* BaSrCeBiO$_6$ (P$\bar{1}$): the Bethe-Salpeter equation for an X-ray absorption spectrum (on r²SCAN's bands) (remark: at one of O's 6 sites) cross-section at the first peak of the O K edge by the Bethe-Salpeter equation 1.53 Mb
* CeAgPO (R$\bar{3}$m): the Bethe-Salpeter equation for an X-ray absorption spectrum (on r²SCAN's bands) cross-section at the first peak of the O K edge by the Bethe-Salpeter equation 1.90 Mb
* calcite-type gallium borate: the Bethe-Salpeter equation for an X-ray absorption spectrum (on r²SCAN's bands) cross-section at the first peak of the O K edge by the Bethe-Salpeter equation 2.20 Mb